[r²SCAN with spin–orbit coupling] K2Ba3Cu2Sb2S10 [C2/m] (remark: The undoped crystal's own electrons and holes change the coefficient by 10 μV/K or more up to 10¹⁸ per cm³ at 900 K, and the second set's often at heavier doping and lower temperature too. Those values hang on the gap, and on giving electrons and holes the same relaxation time. r2SCAN usually makes a gap too narrow): undoped thermopower S at 900 K with relaxation time inversely proportional to the DOS = -526 μV/K
[r²SCAN with spin–orbit coupling] InSbS [Cm] (remark: The undoped crystal's own electrons and holes change the coefficient by 10 μV/K or more up to 10¹⁸ per cm³ at 900 K, and the second set's often at heavier doping and lower temperature too. Those values hang on the gap, and on giving electrons and holes the same relaxation time. r2SCAN usually makes a gap too narrow. HSE06 gives these bands a gap of 1.22 eV): undoped thermopower S at 600 K with relaxation time inversely proportional to the DOS = -681 μV/K, undoped thermopower S at 900 K with relaxation time inversely proportional to the DOS = -426 μV/K
[r²SCAN with spin–orbit coupling] SnZnCu2Se3S [P1] (remark: The undoped crystal's own electrons and holes change the coefficient by 10 μV/K or more up to 10¹⁸ per cm³ at 300 K, up to 10¹⁹ at 600 K and up to 10²⁰ at 900 K, and the second set's often at heavier doping and lower temperature too. Those values, of which some even have their sign reversed, hang on the gap, and on giving electrons and holes the same relaxation time. r2SCAN usually makes a gap too narrow. HSE06 gives these bands a gap of 0.86 eV): undoped thermopower S at 300 K with relaxation time inversely proportional to the DOS = -264 μV/K, undoped thermopower S at 600 K with relaxation time inversely proportional to the DOS = -121 μV/K, undoped thermopower S at 900 K with relaxation time inversely proportional to the DOS = -80 μV/K
[HSE06 with spin–orbit coupling] SiAsSe3 [R-3]: undoped thermopower S at 900 K with relaxation time inversely proportional to the DOS = 610 μV/K
[HSE06 with spin–orbit coupling] ordered BeSn0.5Ge0.5P2 [I-4]: undoped thermopower S at 900 K with relaxation time inversely proportional to the DOS = 134 μV/K
[HSE06 with spin–orbit coupling] L12 yttrium trialuminide [Pm-3m]: undoped thermopower S at 300 K with relaxation time inversely proportional to the DOS = 1 μV/K, undoped thermopower S at 600 K with relaxation time inversely proportional to the DOS = 2 μV/K, undoped thermopower S at 900 K with relaxation time inversely proportional to the DOS = 2 μV/K
[r²SCAN with spin–orbit coupling] As2TeSe2 [R-3m] (remark: The undoped crystal's own electrons and holes change the coefficient by 10 μV/K or more up to 10¹⁹ per cm³ at 600 K and up to 10²⁰ at 900 K, and the second set's often at heavier doping and lower temperature too. Those values, of which some even have their sign reversed, hang on the gap, and on giving electrons and holes the same relaxation time. r2SCAN usually makes a gap too narrow. HSE06 gives these bands a gap of 0.52 eV): undoped thermopower S at 300 K with relaxation time inversely proportional to the DOS = -510 μV/K, undoped thermopower S at 600 K with relaxation time inversely proportional to the DOS = -263 μV/K, undoped thermopower S at 900 K with relaxation time inversely proportional to the DOS = -178 μV/K
[r²SCAN with spin–orbit coupling] D022 niobium trialuminide [I4/mmm] (remark: The undoped crystal's own electrons and holes change the coefficient by 10 μV/K or more up to 10²¹ per cm³ at 300 K, up to 10²¹ at 600 K and up to 10²¹ at 900 K, and the second set's often at heavier doping and lower temperature too. Those values hang on the overlap, and on giving electrons and holes the same relaxation time. HSE06 gives these bands no gap): undoped thermopower S at 300 K with relaxation time inversely proportional to the DOS = -75 μV/K, undoped thermopower S at 600 K with relaxation time inversely proportional to the DOS = -70 μV/K, undoped thermopower S at 900 K with relaxation time inversely proportional to the DOS = -61 μV/K
[r²SCAN with spin–orbit coupling] ordered CuGaTe0.5Se1.5 [C2] (remark: The undoped crystal's own electrons and holes change the coefficient by 10 μV/K or more up to 10¹⁸ per cm³ at 600 K and up to 10¹⁹ at 900 K, and the second set's often at heavier doping and lower temperature too. Those values, of which some even have their sign reversed, hang on the gap, and on giving electrons and holes the same relaxation time. r2SCAN usually makes a gap too narrow. HSE06 gives these bands a gap of 1.22 eV): undoped thermopower S at 300 K with relaxation time inversely proportional to the DOS = -860 μV/K, undoped thermopower S at 600 K with relaxation time inversely proportional to the DOS = -419 μV/K, undoped thermopower S at 900 K with relaxation time inversely proportional to the DOS = -267 μV/K
[HSE06 with spin–orbit coupling] Tl2SiSe3 [P-1]: undoped thermopower S at 900 K with relaxation time inversely proportional to the DOS = 93 μV/K
[HSE06 with spin–orbit coupling] BiBa2SbS5 [Cmc21]: undoped thermopower S at 300 K with relaxation time inversely proportional to the DOS = -264 μV/K, undoped thermopower S at 600 K with relaxation time inversely proportional to the DOS = -83 μV/K, undoped thermopower S at 900 K with relaxation time inversely proportional to the DOS = -6 μV/K
[HSE06 with spin–orbit coupling] LiSrSb [Pnma]: undoped thermopower S at 600 K with relaxation time inversely proportional to the DOS = 495 μV/K, undoped thermopower S at 900 K with relaxation time inversely proportional to the DOS = 343 μV/K
[r²SCAN with spin–orbit coupling] BaB6 [Pm-3m] (remark: The undoped crystal's own electrons and holes change the coefficient by 10 μV/K or more up to 10¹⁹ per cm³ at 300 K, up to 10²⁰ at 600 K and up to 10²⁰ at 900 K, and the second set's often at heavier doping and lower temperature too. Those values, of which some even have their sign reversed, hang on the gap, and on giving electrons and holes the same relaxation time. r2SCAN usually makes a gap too narrow. HSE06 gives these bands a gap of 0.40 eV): undoped thermopower S at 300 K with relaxation time inversely proportional to the DOS = -80 μV/K, undoped thermopower S at 600 K with relaxation time inversely proportional to the DOS = -90 μV/K, undoped thermopower S at 900 K with relaxation time inversely proportional to the DOS = -97 μV/K
[HSE06 with spin–orbit coupling] ullmannite-type IrBiSe: undoped thermopower S at 600 K with relaxation time inversely proportional to the DOS = 121 μV/K, undoped thermopower S at 900 K with relaxation time inversely proportional to the DOS = 151 μV/K
[HSE06 with spin–orbit coupling] tetragonal AuCsCl3 perovskite [I4/mmm]: undoped thermopower S at 600 K with relaxation time inversely proportional to the DOS = 57 μV/K, undoped thermopower S at 900 K with relaxation time inversely proportional to the DOS = -37 μV/K
[r²SCAN with spin–orbit coupling] NaTaN2 (sodium tantalum nitride) [R-3m]: undoped thermopower S at 900 K with relaxation time inversely proportional to the DOS = 387 μV/K